Calculated properties

- GaCuCOCl₄ in P1̄, n-type carriers: r²SCAN+SOC highest power factor over relaxation time (300 K) 12 ×10¹⁰ W/(m K² s), highest power factor over relaxation time (600 K) 17 ×10¹⁰ W/(m K² s), highest power factor over relaxation time (900 K) 18 ×10¹⁰ W/(m K² s)